First-principles data

When PtS (P42/mmc) (pressurized to 9 GPa) is calculated with DFT-PBEsol, the lowest optical phonon at the zone centre (negative if imaginary) is 108.2 cm⁻¹. We ran HSE06 with spin–orbit coupling on HgAg2GeS4 (I-42m) and found that its undoped Seebeck coefficient with scattering by density of states (900 K) is -656 μV/K. We ran DFT-r2SCAN on FeSc2La (P4/mmm) and found that its mean spins within spheres (Fe) is 2.28 μB. When a neutral Zn vacancy in GaZn2AuSr (I4mm) (25-atom host supercell) is calculated with optB88-vdW, the density of states within about 0.4 eV of the Fermi level is 0.479 states/eV per atom.